Hf2RhAu3 (P4mm) by r2SCAN → plasma energy 3.4 eV, root mean square Fermi speed 0.42 ×10⁶ m/s, coupling weighted logarithmic mean phonon energy 6.9 meV, coupling weighted root mean square phonon energy 9.8 meV, lambda times mean square phonon energy 58 meV², phonon energy below which half of lambda lies 7.2 meV
Ca3AuIn3Ge2 (P-62m) by PBEsol + SOC → plasma energy (a) 2.9 eV, plasma energy (c) 2.9 eV
La3Sn7 (Cmmm) by r2SCAN → plasma energy 3.5 eV, root mean square Fermi speed 0.55 ×10⁶ m/s, states of both spins at Fermi level 0.44 per eV per atom, electron phonon coupling lambda 0.97, transport electron phonon coupling 1.00, phonon energy below which half of the transport coupling lies 4.5 meV
BaIrIn2 (Cmcm) by PBEsol + SOC → plasma energy (a) 3.9 eV, plasma energy (b) 2.4 eV, plasma energy (c) 3.0 eV
CaAu2 (Imma) by PBEsol + SOC → plasma energy 5.1 eV, root mean square Fermi speed 0.81 ×10⁶ m/s, coupling weighted logarithmic mean phonon energy 6.9 meV, coupling weighted root mean square phonon energy 11 meV, lambda times mean square phonon energy 30 meV², phonon energy below which half of lambda lies 6.2 meV
Pt5PbSi (P4/mmm) by PBEsol + SOC → plasma energy 2.3 eV, root mean square Fermi speed 0.43 ×10⁶ m/s, coupling weighted logarithmic mean phonon energy 9.9 meV, coupling weighted root mean square phonon energy 14 meV, lambda times mean square phonon energy 33 meV², phonon energy below which half of lambda lies 10 meV
Ni2PdSb6 (P-31m) by r2SCAN → plasma energy 3.7 eV, root mean square Fermi speed 0.56 ×10⁶ m/s, states of both spins at Fermi level 0.36 per eV per atom, electron phonon coupling lambda 0.24, transport electron phonon coupling 0.25, phonon energy below which half of the transport coupling lies 13 meV
Ni2B (I4/mcm) by r2SCAN → plasma energy 5.1 eV, root mean square Fermi speed 0.38 ×10⁶ m/s, coupling weighted logarithmic mean phonon energy 28 meV, coupling weighted root mean square phonon energy 36 meV, lambda times mean square phonon energy 270 meV², phonon energy below which half of lambda lies 26 meV
LaIrIn5 (P4/mmm) by r2SCAN → plasma energy 4.7 eV, root mean square Fermi speed 0.81 ×10⁶ m/s, coupling weighted logarithmic mean phonon energy 11 meV, coupling weighted root mean square phonon energy 13 meV, lambda times mean square phonon energy 45 meV², phonon energy below which half of lambda lies 11 meV
ZrTiN (Pmmn) by r2SCAN → plasma energy (a) 4.6 eV, plasma energy (b) 3.7 eV, plasma energy (c) 3.2 eV
CrB-type ZrAl (Cmcm) by r2SCAN → plasma energy 4.5 eV, root mean square Fermi speed 0.51 ×10⁶ m/s, states of both spins at Fermi level 0.59 per eV per atom, electron phonon coupling lambda 0.44, transport electron phonon coupling 0.54, phonon energy below which half of the transport coupling lies 16 meV
Cu3Si (Cmmm) by r2SCAN → plasma energy 7.9 eV, root mean square Fermi speed 1.01 ×10⁶ m/s, coupling weighted logarithmic mean phonon energy 17 meV, coupling weighted root mean square phonon energy 23 meV, lambda times mean square phonon energy 180 meV², phonon energy below which half of lambda lies 19 meV
BaZnSn (P63/mmc) by PBEsol + SOC → plasma energy (a) 2.0 eV, plasma energy (c) 1.0 eV
B2 IrAl (Pm-3m) by PBEsol + SOC → plasma energy 4.0 eV, root mean square Fermi speed 0.65 ×10⁶ m/s, coupling weighted logarithmic mean phonon energy 14 meV, coupling weighted root mean square phonon energy 22 meV, lambda times mean square phonon energy 46 meV², phonon energy below which half of lambda lies 15 meV
OsB2 (P63/mmc) by PBEsol + SOC → plasma energy 3.5 eV, root mean square Fermi speed 0.38 ×10⁶ m/s, coupling weighted logarithmic mean phonon energy 22 meV, coupling weighted root mean square phonon energy 37 meV, lambda times mean square phonon energy 710 meV², phonon energy below which half of lambda lies 17 meV